Simulation summary

P2S3 [Pmn21], at 300 K
functional: r2SCAN+rVV10
lattice contribution to the thermal conductivity parallel to a: 7.5 W/mK
κL,b: 0.98 W/mK
lattice thermal conductivity along the c axis: 4.0 W/mK

tetragonal Cs₂TlCuMn₂Te₄ [P4₂/nnm, #134]
functional: hybrid DFT (HSE06)
calculated Eg: 0.81 eV

PdSb on Si(110)
functional: DFT (r2SCAN)
interface energy: 0.53 J/m^2

MgHN [Ama2]
functional: hybrid DFT (HSE06)
calculated Eg^dir: 3.939 eV

RhSi2O(PO4)3 [P321]
functional: DFT (r2SCAN)
maximum Pockels coefficient r_max: 0.11 pm/V
largest EO figure of merit n³r: 0.49 pm/V
maximum electro-optic figure of merit n³r/ε (ε along the field): 0.10 pm/V

Pd2ZrO6 [P-31m], at 300 K
functional: DFT (r2SCAN)
force from third-order IFCs as % of that from second-order IFCs at classical thermal displacements: 13
four-phonon scattering as a percentage of all scattering of heat-carrying phonons: 3
percentage contribution of tunneling to thermal conductivity: 1

Cd3Mg2SeTe4 [I-4m2]
functional: CAM-B3LYP
calculated Eg^dir: 4.295 eV

Fe(SO4)2 [C2/m]
functional: r2SCAN+rVV10
E_form: -1.32 eV/atom

orthorhombic Y-Pt compound YPt [Cmcm, #63]
functional: DFT (r2SCAN)
bulk modulus B: 110 GPa

monoclinic Ag-Au-Ga compound Ag₆Au₅Ga [C2/m, #12]
functional: DFT (r2SCAN)
⟨q_Bader⟩(Ag): 0.12 e
⟨q_Bader⟩(Au): -0.25 e
⟨q_Bader⟩(Ga): 0.53 e

NaH [Fm-3m], (100) surface, ending in NaH over NaH
functional: DFT (r2SCAN)
surface relaxation Δz of the outer Na atoms (relative to the slab center, outward positive): -0.01 Å
surface relaxation Δz of the outer H atoms (relative to the slab center, outward positive): 0.01 Å

tetragonal AgGaSeS [P4̄m2, #115], 2 + 2 superlattice
functional: DFT (r2SCAN)
bulk modulus B: 63 GPa